Calculated properties

We ran HSE06 on a N_Se center in tetragonal ordered Sr0.5Ca0.5Se (P4/nmm) (2c site (0.25, 0.25, 0.87)) and found that its transition level above valence band (+2/0) is 0.48 eV, its transition level below conduction band (+2/0) is 2.51 eV, its transition level above valence band (0/-1) is 1.37 eV and its transition level below conduction band (0/-1) is 1.62 eV.

When EuPuN2 (R-3m) is calculated with r2SCAN, the formation energy is -1.46 eV/atom.

We ran r²SCAN+U on monoclinic lithium copper vanadium fluoride (LiCuVF7) (C2/c) and found that its volume is 13.3 Å³/atom.

We ran PBEsol on tetragonal dysprosium copper silicide (DyCu2Si2) (I4/mmm) (under uniaxial strain of +2% in the [001] direction) and found that its lattice constant a is 3.897 Å, its lattice constant c is 10.13 Å, its density is 7.462 g/cm³, its mean distance to the nearest neighbour is 2.493 Å, its shortest distance from Cu to its first shell of neighbours is 2.372 Å and its longest distance from Cu to its first shell of neighbours is 2.372 Å. In the lab, unstrained DyCu2Si2 (ThCr2Si2 type, I4/mmm) shows a = 3.965, c = 9.962 Å (powder, 300 K, X-ray diffraction).

When cubic MnZrF6 (Fm-3m) is calculated with HSE06, the theoretical band gap is 5.90 eV.

We ran r2SCAN on tetragonal lanthanum scandium germanide (La2ScGe2) (P4/mbm) and found that its field gradient Vzz (La) is 8.40 ×10²¹ V/m², its field gradient's asymmetry (La) is 0.20, its quadrupole coupling size (La) is 41.9 MHz, its highest NQR line (La) is 8.93 MHz, its field gradient Vzz (Sc) is 3.11 ×10²¹ V/m² and its field gradient's asymmetry (Sc) is 0.00.

We ran r²SCAN+rVV10 shifted to the HSE06 gap on trigonal W2MoTe2Se4 (P3m1) and found that its refractive index at 589 nm (across c) is 4.71 and its refractive index at 589 nm (along c) is 3.46.

When Sr3P2S8 (P-3m1) is calculated with r2SCAN, the field gradient Vzz (P) is -0.132 ×10²¹ V/m² and the field gradient's asymmetry (P) is 0.00.